Computed values

Calculations on electron transport in TeSO₅ in P-1, No. 2 with HSE06 + SOC (remark: The electrons are so heavy that they may hop rather than move in bands, which the calculation assumes) yield a maximum S²σ/τ at 300 K of 4.1 ×10¹⁰ W/(m K² s), a maximum S²σ/τ at 600 K of 3.8 ×10¹⁰ W/(m K² s) and a maximum S²σ/τ at 900 K of 3.4 ×10¹⁰ W/(m K² s).
Calculations on VZrSi in P4/nmm, No. 129 with r2SCAN yield an average Zr Bader charge of 1.31 e, an average V Bader charge of 0.56 e and an average Si Bader charge of -1.87 e.
With r2SCAN, we obtain for Co at infinite dilution in cubic TiC (remark: it replaces Ti) a dissolution enthalpy under solute-saturated conditions of 2.57 eV and a ΔV of -3.8 Å³ per solute atom.
Calculations on Sn₄SeS₃ in Pm, No. 6 with r²SCAN+rVV10 yield a bulk-to-shear modulus ratio of 1.52, a v_l of 3.36 km/s, a v_t of 1.99 km/s, a mean sound velocity v_m of 2.21 km/s, a Debye temperature of 224 K and a minimum phonon thermal conductivity of 0.47 W/(m·K).
With r2SCAN, we obtain for Mg₂CaN₂ in P-3m1, No. 164 a shortest Mg–N bond length of 2.11 angstrom and a shortest Ca–N bond length of 2.60 angstrom.
Calculations on Al₄Sr₃Si₂ in C2/m, No. 12 with r2SCAN yield a shear modulus μ of 40.6 GPa, a Young's modulus (Y) of 96.2 GPa, a Poisson coefficient of 0.19, a volumetric mass density of 3.02 g/cm3, a bulk modulus of elasticity of 48.3 GPa and a universal anisotropic index of 0.35.
With r2SCAN, we obtain for Ga₂In₂PAs₃ in P3m1, No. 156 a lowest ω_opt(Γ) (< 0 if imaginary) of 40.31 cm-1, a lattice thermal conductivity (κ_xx + κ_yy + κ_zz)/3 at 300 K of 17.60 W/(m·K), a κ_ph(300 K) perpendicular to the c axis of 18.79 W/(m·K), a κ_ph ∥ c at 300 K of 15.23 W/(m·K) and an average κ_L at 300 K (isotopically pure) of 17.73 W/(m·K).
With WC, we obtain for Al₃Pt₂ in P-3m1, No. 164 (under uniaxial strain of +2.4% in the [0001] direction, other dimensions fixed) a calculated VBM–CBM gap of 0.00 eV.